{"compound": "KLaCd2O4", "space_group": "P4/mmm", "method": "DFT-PBEsol", "unit cell volume (8 atoms) [Å³]": 128.2}
{"compound": "jeppeite (K2Ti6O13)", "space_group": "C2/m", "method": "revTPSS", "unit cell volume (42 atoms) [Å³]": 538.9, "volume per atom [Å³]": 12.83}
{"compound": "Al2Ga3BAs6", "space_group": "Cm", "method": "PET-OMAD-S (machine-learned potential)", "unit cell volume (Z = 2) [Å³]": 507.4}
{"compound": "Zn2K4Rb2O5", "space_group": "C2/m", "method": "DFT-r2SCAN", "unit cell volume (Z = 2) [Å³]": 527.8}
{"compound": "MgZn2-type Ru2Zr", "method": "DFT-r2SCAN", "unit cell volume [Å³]": 196.2, "number of atoms in the cell": 12, "volume per atom [Å³]": 16.35}
{"compound": "MnV2", "space_group": "I4/mmm", "method": "HISS", "unit cell volume [Å³]": 71.20, "number of formula units Z": 2, "volume per atom [Å³]": 11.87}
{"compound": "Ga2MoSi", "space_group": "C2/c", "method": "DFT-r2SCAN", "unit cell volume (160 atoms) [Å³]": 2872, "volume per atom [Å³]": 17.95}
{"compound": "K2NiF4-type Ca2GeO4", "space_group": "I4/mmm", "method": "DFT-r2SCAN", "unit cell volume [Å³]": 164.0, "number of formula units Z": 2}
{"compound": "Al5Ni3Mn2", "space_group": "C2/m", "method": "DFT-r2SCAN", "unit cell volume (20 atoms) [Å³]": 249.8}
{"compound": "PtZrGe", "space_group": "F-43m", "method": "DFT-r2SCAN", "unit cell volume (Z = 4) [Å³]": 234.7}
{"compound": "rhombohedral NaN3", "method": "BLYP+D3(BJ)", "unit cell volume (hexagonal axes) [Å³]": 170.6, "number of atoms in the cell": 12}
{"compound": "Al2LaGe2", "space_group": "P-3m1", "method": "DFT-PBE", "unit cell volume (Z = 1) [Å³]": 113.9}
{"compound": "InSb", "space_group": "Pmmn", "method": "DFT-PBEsol", "unit cell volume (Z = 2) [Å³]": 108.5}
{"compound": "ReV3", "space_group": "Fm-3m", "method": "DFT (LDA)", "unit cell volume (Z = 4) [Å³]": 206.7, "volume per atom [Å³]": 12.92}
{"compound": "Ge3SiO8", "space_group": "R-3", "method": "DFT-PBEsol", "unit cell volume (hexagonal axes) [Å³]": 300.6, "number of formula units Z": 3, "volume per atom [Å³]": 8.351}
{"compound": "Mg6SnO8", "space_group": "Fm-3m", "method": "DFT-r2SCAN", "unit cell volume [Å³]": 619.1, "number of atoms in the cell": 60}
{"compound": "AlCuAuLi", "space_group": "F-43m", "method": "DFT-PBEsol", "unit cell volume (16 atoms) [Å³]": 217.8}
{"compound": "SnLi10P2S12", "space_group": "P4_2mc", "method": "DFT-HSE06", "unit cell volume (50 atoms) [Å³]": 992.4, "volume per atom [Å³]": 19.85}
{"compound": "Be2AsN3", "space_group": "Cmc21", "method": "r2SCAN+rVV10", "unit cell volume (24 atoms) [Å³]": 205.0}
{"compound": "Al2GaHf", "space_group": "I4/mmm", "method": "SCAN", "unit cell volume [Å³]": 134.4, "number of atoms in the cell": 8, "volume per atom [Å³]": 16.81}
{"compound": "GeSi2O6", "space_group": "C222", "method": "MACE-MPA-0 (machine-learned potential)", "unit cell volume [Å³]": 267.0, "number of atoms in the cell": 18, "volume per atom [Å³]": 14.83}
{"compound": "Ti2PdS6", "space_group": "P-1", "method": "rev-vdW-DF2", "unit cell volume [Å³]": 170.5, "number of atoms in the cell": 9}
{"compound": "Ta2HfB4", "space_group": "Immm", "method": "DFT-r2SCAN", "unit cell volume [Å³]": 148.8, "number of atoms in the cell": 14}
{"compound": "AlGa3Ca2", "space_group": "Cm", "method": "r2SCAN+SOC", "unit cell volume [Å³]": 255.3, "number of formula units Z": 2}
{"compound": "In2CdTe4", "space_group": "Ama2", "method": "PET-MAD-S 1.6 (machine-learned potential)", "unit cell volume [Å³]": 1016, "number of atoms in the cell": 28, "volume per atom [Å³]": 36.28}
{"compound": "GeAsSe", "space_group": "C2/m", "method": "rev-vdW-DF2", "unit cell volume [Å³]": 300.0, "number of atoms in the cell": 12}
{"compound": "Mn2GeTe2F2", "space_group": "P-4m2", "method": "DFT-r2SCAN", "unit cell volume (7 atoms) [Å³]": 141.7}
{"compound": "PtFe5", "space_group": "R-3m", "method": "DFT-PBEsol", "remark": "not the ground state", "unit cell volume (hexagonal axes) [Å³]": 259.8, "number of formula units Z": 3, "volume per atom [Å³]": 14.44}
{"compound": "FeMn2Nb", "space_group": "P4/mmm", "method": "SevenNet-0 (machine-learned potential)", "unit cell volume [Å³]": 50.47, "number of formula units Z": 1, "volume per atom [Å³]": 12.62}
{"compound": "CdMgB4", "space_group": "Pmmm", "method": "DFT-HSE06", "unit cell volume [Å³]": 61.54, "number of formula units Z": 1, "volume per atom [Å³]": 10.26}
{"compound": "BaSrC3", "space_group": "Cm", "method": "r2SCAN+rVV10", "unit cell volume [Å³]": 188.1, "number of formula units Z": 2}
{"compound": "β-Mo2HfO8", "space_group": "C2/c", "method": "DFT-r2SCAN", "unit cell volume (Z = 4) [Å³]": 568.0}